DFT results

Calculations on Li_i migration in LiNbO3-type lithium tantalate (ion charge: 1, path: the easiest) with r2SCAN on a learned potential's paths yield a barrier height for migration of 0.80 eV.

Calculations on rhombohedral CdPaCl6 (R-3, no. 148) with r2SCAN+rVV10 yield a main component Vzz of the EFG tensor at Cd of -0.189 ×10²¹ V/m², an asymmetry parameter η of the Cd EFG tensor of 0.00, a main component Vzz of the EFG tensor at Cl of 8.11 ×10²¹ V/m², an asymmetry parameter η of the Cl EFG tensor of 0.36, a Cl NQCC (absolute value) of 16.0 MHz and a highest nuclear quadrupole resonance frequency of chlorine of 8.18 MHz.

Calculations on NaCuTiS3 (Pnma) with HSE06 + spin-orbit coupling yield an intrinsic σ/τ at 600 K of 0.0012 ×10¹⁸ per Ω m s and an intrinsic σ/τ at 900 K of 0.039 ×10¹⁸ per Ω m s.

Calculations on monoclinic Ta2Mo4Ga3C3 (C2/c, no. 15) with r²SCAN yield a bare plasma frequency ωpl of 3.54 eV, a √⟨v_F²⟩ of 3.23 ×10⁵ m/s, a λ × ρ0 of 14.2 ×10⁻¹⁶ Ω m², a minimum plasma frequency of 1.92 eV, a plasma frequency along the direction where it is highest of 4.26 eV and a ρλ product along the best axis of 10.3 ×10⁻¹⁶ Ω m².

With r²SCAN, we obtain for CuAu-ordered InGaP2 (P-4m2, no. 115) a mean force-constant self-term for In of 156 N/m, a mean force-constant self-term for Ga of 149 N/m and a mean force-constant self-term for P of 181 N/m.

With r2SCAN + spin-orbit coupling, we obtain for orthorhombic Ta4Mo3Fe (Pmmm, no. 47) a local orbital moment on Fe for spin quantisation along the c axis of 0.072 Bohr magnetons and a m_orb(Fe) for M ∥ b of 0.061 Bohr magnetons.

With r²SCAN, we obtain for tetragonal NbV5Mo4 (P4/mmm, no. 123) a volume of 14.6 Å^3/atom.

Calculations on tetragonal KGaGeS4 (I-4, no. 82) with HSE yield a bulk modulus B of 25 GPa.

With r2SCAN+U shifted to the HSE06 gap, we obtain for FeInTeO6 (P42nm) a n(0) of 2.05, an ε∞ of 4.19, a 589 nm refractive index of 2.11, a double refraction at long wavelengths of 0.089, an optical anisotropy Δn (589 nm) of 0.089 and a Vd of 21.

With r²SCAN, we obtain for TiRuIrPt (Pmmm) an electronic density of states N(EF) with SO coupling of 0.79 per eV per atom and an atomization energy per atom with SOC of 6.26 eV/atom.

With HSE, we obtain for rhombohedral K2TlAsCl6 (R3, no. 146) (+1.6% biaxial (11-20) strain at constant perpendicular cell length) (remark: doubtful: the cells may differ in a second way, such as a distortion that only some of them made, so their differences needn't come from the stated change; without LO-TO splitting) a highest optical phonon frequency at Γ of 264 cm^-1.

With r2SCAN+rVV10, we obtain for C19H19NO (Cc) a dNN(C–H) of 1.08 angstrom, a dNN(C–N) of 1.33 angstrom, a dNN(C–O) of 1.37 angstrom and a closest C–C contact distance of 1.39 angstrom.

Calculations on Al on Sn's site in Ba2TiSnO6 (Fm-3m) with r2SCAN with HSE06 band edges (remark: further charges may be stable) yield an Ec − ε(+1/-1) of 3.61 eV.

With GGA-PBEsol, we obtain for rhombohedral Cd6Au (R-3, no. 148) a lowest optical-branch frequency at the BZ center (negative for an imaginary mode) of 38.43 cm^-1.

With revTPSS, we obtain for monoclinic BeAlSiO4(OH) (P21/c, no. 14) an elastic modulus C33 of 305 GPa, an elastic modulus C44 of 100 GPa and an elastic modulus C66 of 77.9 GPa.

With HSE, we obtain for orthorhombic sodium tin bromide (Cmc21, no. 36) a calculated band-gap energy of 3.02 eV.

With HSE06 + spin-orbit coupling, we obtain for trigonal Bi4GeSe7 (P-3m1, no. 164) a largest principal hole effective mass of 0.78 m₀, a valence-band density-of-states effective mass of 0.22 m₀ and an effective density of states for holes at T = 300 K of 2.6e+18 per cm³.

With r2SCAN + spin-orbit coupling, we obtain for free carriers (electrons) in orthorhombic lanthanum metaphosphate (C2221, no. 20) (remark: The electrons are so heavy that they may hop rather than move in bands, which the calculation assumes) a peak thermoelectric power factor per relaxation time at 300 K of 1.8 ×10¹⁰ W/(m K² s), a peak thermoelectric power factor per relaxation time at 600 K of 1.2 ×10¹⁰ W/(m K² s) and a peak thermoelectric power factor per relaxation time at 900 K of 0.89 ×10¹⁰ W/(m K² s).

With r2SCAN+rVV10, we obtain for triclinic C12H24MnN6O8 (P-1, no. 2) a density-of-states mass of conduction electrons of 5.5 m₀, an effective DOS Nc (T = 300 K) of 3.3e+20 per cm³, a gap to the next-higher conduction band in the same spin channel of 0.13 eV, a ΔE from CBM to opposite-spin CBM of 0.04 eV, an effective mass of holes of 4.4 m₀ and a valence-band density-of-states effective mass of 4.3 m₀.

Calculations on In17Al18BiP36 (Pm) with r2SCANh yield a calculated band-gap energy of 1.21 eV.

With r2SCAN+rVV10 with HSE06 band edges, we obtain for interstitial Te in BiSbTe3 (P2/m) (in the growth that favours it most) a formation energy in the +4 charge state with the Fermi level at the valence band maximum of 1.47 eV, a formation energy in the +3 charge state with the Fermi level at the valence band maximum of 1.72 eV, a formation energy in the +2 charge state with the Fermi level at the valence band maximum of 2.16 eV, a formation energy in the +1 charge state with the Fermi level at the valence band maximum of 1.95 eV, a formation energy in the 0 charge state with the Fermi level at the valence band maximum of 1.80 eV and a formation energy in the -1 charge state with the Fermi level at the valence band maximum of 2.75 eV.

With HSE, we obtain for orthorhombic WMoRh2 (Pmmm, no. 47) a mean density of states in a window of roughly ±0.2 eV centred on EF of 0.380 states/eV per atom, a G_VRH of 177.0 GPa, a VRH Young's modulus of 448.1 GPa, a VRH Poisson's ratio of 0.266, a longitudinal wave velocity of the polycrystalline aggregate of 6.282 km s⁻¹ and a polycrystalline transverse sound velocity of 3.549 km s⁻¹.

With r2SCAN+rVV10, we obtain for orthorhombic Ba2CuHfS5 (Cmc21, no. 36) a calculated energy gap including spin-orbit interaction of 0.00 eV.

With HSE06+D3(BJ), we obtain for orthorhombic LaSe5 (Cmcm, no. 63) a mean density of states in a window of roughly ±0.4 eV centred on EF of 0.347 states/eV per atom.